First-principles data

- GaSc3AlN5 (P1): DFT (PBEsol) shear sound speed (polycrystalline) 3.659 km/s, Debye temperature from elastic wave velocities 523.5 K
- CaGaF5 (C2/c): r2SCAN meta-GGA specific heat capacity at constant volume c$_{V}$ (T = 298 K) 0.715 J/(g K)
- Rb2TlI3 (Immm): DFT (PBEsol) incompressibility 13 GPa
- SmBi3S6 (P21/m): r2SCAN+rVV10 shifted to the HSE06 gap refractive index at 589 nm normal to the ab plane 3.54, index of refraction along b at a wavelength of 589 nm 3.58, n$_{a}$(589 nm) 3.64
- 2H-CaGe$_{2}$, holes: HSE06 + SOC thermopower at 900 K for a doping level of 1e+18 cm⁻³ -69 μV K⁻¹, thermopower at 900 K for a doping level of 1e+19 cm⁻³ -69 μV K⁻¹, thermopower at 900 K for a doping level of 1e+20 cm⁻³ -57 μV K⁻¹
- In$_{2}$GaAl$_{2}$P$_{5}$ (indium gallium aluminum phosphide) (I$\bar{4}$m2, tetragonal), [110], [001] shear strain component = +1.5%: DFT (PBEsol) lowest q = 0 optical phonon frequency ν$_{opt}$ (minus sign if imaginary) 58.20 cm-1, orientationally averaged electronic relative permittivity ε$_{r}$,∞ 9.824, long-wavelength refractive index n$_{∞}$ averaged over polarisation directions 3.134
- AuGeAs (C2): r2SCAN + SOC (remark: The undoped crystal's own electrons and holes change the coefficient by 10 μV/K or more up to 10¹⁹ per cm³ at 600 K and up to 10²⁰ at 900 K, and the second set's often at heavier doping and lower temperature too. Those values hang on the gap, and on giving electrons and holes the same relaxation time. r2SCAN usually makes a gap too narrow. HSE06 gives these bands a gap of 0.46 eV) Seebeck coefficient along the most conductive principal axis at 300 K without doping 129 μV K⁻¹, Seebeck coefficient along the most conductive principal axis at 600 K without doping 114 μV K⁻¹, Seebeck coefficient along the most conductive principal axis at 900 K without doping 88 μV K⁻¹, thermopower S at 300 K (undoped, direction of second-highest electrical conductivity) -359 μV K⁻¹, thermopower S at 600 K (undoped, direction of second-highest electrical conductivity) -170 μV K⁻¹, thermopower S at 900 K (undoped, direction of second-highest electrical conductivity) -75 μV K⁻¹
- RbScP2S7 (C2): r2SCAN+rVV10 Rb 4p electron count per atom (filled states) 6.0, occupied Rb 4p band center relative to the valence band maximum -9.93 eV, Sc 3d electron count per atom (filled states) 1.6, P 3p electron count per atom (filled states) 2.8, S 3p electron count per atom (filled states) 4.6, occupied S 3p band center relative to the valence band maximum -2.15 eV
- intermetallic Zr$_{20}$Sn$_{13}$ (P2/m, monoclinic): r2SCAN meta-GGA average Zr Bader charge 1.09 e, average Sn Bader charge -1.67 e
- CsYMo$_{2}$O$_{8}$ (cesium yttrium molybdenum oxide) (P2/c, monoclinic), holes: r2SCAN + SOC thermopower at 300 K for a doping level of 1e+18 cm⁻³ 726 μV K⁻¹, thermopower at 300 K for a doping level of 1e+19 cm⁻³ 528 μV K⁻¹, thermopower at 300 K for a doping level of 1e+20 cm⁻³ 334 μV K⁻¹, thermopower at 300 K for a doping level of 1e+21 cm⁻³ 156 μV K⁻¹
- CsKAg$_{2}$Te$_{2}$ (cesium potassium silver telluride) (P$\bar{3}$m1, trigonal): TM theoretical band-gap energy 0.8 eV
- intermetallic HfZrPt (P4/mmm, tetragonal): r2SCAN meta-GGA (V$_{xx}$ − V$_{yy}$)/V$_{zz}$ at the Hf site 0.00, electric field gradient (EFG) V$_{zz}$ at zirconium nuclei 4.21 ×10²¹ V/m², (V$_{xx}$ − V$_{yy}$)/V$_{zz}$ at the Zr site 0.00
- orthorhombic CaZrO$_{3}$ (Pnma, orthorhombic), Zr interstitial, under the most favorable growth conditions for the defect: r2SCAN with HSE06 band edges (remark: further charges may be stable) defect formation energy of the +4 charge state for E$_{F}$ at the valence band edge -11.84 eV, defect formation energy of the +3 charge state for E$_{F}$ at the valence band edge -7.37 eV, defect formation energy of the +2 charge state for E$_{F}$ at the valence band edge -3.22 eV, defect formation energy of the +1 charge state for E$_{F}$ at the valence band edge 1.42 eV, defect formation energy of the 0 charge state for E$_{F}$ at the valence band edge 6.58 eV
- ScFeCo2 (R-3m): r2SCAN meta-GGA resistivity × MFP, worst axis 20.5 ×10⁻¹⁶ Ω m², spin polarisation of the current 42 %
- BaSrMgSbAs (Cmc2$_{1}$, orthorhombic): r2SCAN+rVV10 shortest Mg–As bond length 2.70 Å, shortest Mg–Sb bond length 2.96 Å, shortest Sr–As bond length 3.12 Å, shortest Ba–As bond length 3.22 Å
- ZrRhAu2 (P4/nmm): r2SCAN meta-GGA real part of the dielectric function at 633 nm 9.2, ε″(633 nm) 18
- intermetallic V$_{2}$PdZn (P4/mmm, tetragonal), double counting: fixed, bands: pbesol, kelvin: 600: PBEsol+DMFT at 600 K with a fixed double counting relative DMFT spectral weight of the magnetic ions at the poorer gap edge (taken as 0 for no gap or a gap set by a wide band) 0.00 %
- AuSiAs (C2, monoclinic): r2SCAN + SOC (remark: The undoped crystal's own electrons and holes change the coefficient by 10 μV/K or more up to 10¹⁸ per cm³ at 600 K and up to 10¹⁹ at 900 K, and the second set's often at heavier doping and lower temperature too. Those values hang on the gap, and on giving electrons and holes the same relaxation time. r2SCAN usually makes a gap too narrow. HSE06 gives these bands a gap of 0.78 eV) Seebeck coefficient α without doping (third most conductive axis, T = 300 K) 353 μV K⁻¹, Seebeck coefficient α without doping (third most conductive axis, T = 600 K) -432 μV K⁻¹, Seebeck coefficient α without doping (third most conductive axis, T = 900 K) -274 μV K⁻¹
- SrGa$_{2}$Sb$_{2}$ (strontium gallium antimonide) (R$\bar{3}$m, rhombohedral): r2SCAN+rVV10 reflectance at 450 nm 50 %, reflectance at 550 nm 45 %, reflectance at 633 nm 44 %, reflectance at 650 nm 43 %
- Eu2Li2Te2HF (P-4m2), 1 + 1 superlattice: SevenNet-0 (machine-learned potential) incompressibility 42 GPa
- AsS (Pbcn, orthorhombic): r2SCAN+rVV10 convex hull distance ΔE$_{hull}$ 24 meV atom⁻¹, cohesive energy of the solid 3.21 eV per atom, mass density 3.98 g/cm³; vs measured: AsS (realgar, P21/c): density = 3.6 g/cm³ (given as specific gravity)
- intermetallic Co$_{4}$Ni$_{3}$Ag (P$\bar{4}$m2, tetragonal): r2SCAN meta-GGA ΔE$_{f}$ 0.1 eV per atom
- CuAu-ordered InAlAs$_{2}$, H in an interstitial position, under the most favorable growth conditions for the defect: r2SCAN+rVV10 with HSE06 band edges defect formation energy of the +1 charge state for E$_{F}$ at the valence band edge 1.20 eV, defect formation energy of the -1 charge state for E$_{F}$ at the valence band edge 2.80 eV
- ScRhNi2 (P4/mmm): SevenNet-0 (machine-learned potential) stiffness matrix element C44 67.10 GPa, Hill-averaged Poisson ratio 0.392, longitudinal wave velocity of the polycrystalline aggregate 5.277 km/s, shear sound speed (polycrystalline) 2.222 km/s, Debye temperature from elastic wave velocities 312.5 K
- intermetallic Hf$_{2}$Ga$_{2}$Al (Fdd2, orthorhombic): r2SCAN meta-GGA Ga quadrupolar coupling magnitude 28.5 MHz, position of the highest-frequency peak in the gallium NQR spectrum 14.9 MHz, electric field gradient (EFG) V$_{zz}$ at aluminum nuclei 1.00 ×10²¹ V/m², (V$_{xx}$ − V$_{yy}$)/V$_{zz}$ at the Al site 0.64, Al quadrupolar coupling magnitude 3.55 MHz, position of the highest-frequency peak in the aluminum NQR spectrum 0.998 MHz
- LiCa$_{3}$P$_{2}$H (Pnma, orthorhombic): r2SCAN + SOC r²SCAN energy gap with spin-orbit interaction 1.93 eV
- YbGa2H2 (P-3m1): r2SCAN meta-GGA ΔE$_{f}$ -0.4 eV per atom
- Ca$_{3}$Y$_{3}$As$_{2}$PS$_{3}$ (Cm, monoclinic): DFT (PBEsol) incompressibility 68 GPa
- HgCdSe$_{2}$ (mercury cadmium selenide) (Pmn2$_{1}$, orthorhombic), (100)-oriented surface, HgCdSe$_{2}$ termination above HgCdSe$_{2}$: r2SCAN+rVV10 outward displacement of the outermost Hg atoms relative to the slab centre -0.49 Å, outward displacement of the outermost Cd atoms relative to the slab centre -0.57 Å, outward displacement of the outermost Se atoms relative to the slab centre 0.18 Å
- Hf$_{4}$Ta$_{2}$Al$_{3}$C$_{3}$ (hafnium tantalum aluminum carbide) (C2/c, monoclinic): r2SCAN meta-GGA Hf-5d N(E$_{F}$) per eV per Hf atom 0.40, Ta-5d N(E$_{F}$) per eV per Ta atom 0.50, Al-3p N(E$_{F}$) per eV per Al atom 0.12, C-2p N(E$_{F}$) per eV per C atom 0.039
- monoclinic Nb6C5 (C2/m), dilute Pd solute: r2SCAN meta-GGA C-site substitutional solution enthalpy of Pd 3.25 eV, enthalpy of solution of Pd substituting for C at the solubility limit 3.76 eV, change in supercell volume on replacing one carbon atom with palladium 11.9 Å3
- CsLiV$_{2}$Si$_{4}$O$_{12}$ (C2/m, monoclinic), temperature: 300: Boltzmann equation in PET-OMat, on a structure that the potential relaxed and DFT didn't (remark: without scattering by spins) κ$_{lat}$ along the b axis at 300 K from the phonon Boltzmann equation with a machine-learned potential 11.18 W/m-K, c-axis lattice thermal conductivity at 300 K from the Boltzmann transport equation with a machine-learned potential 1.15 W/m-K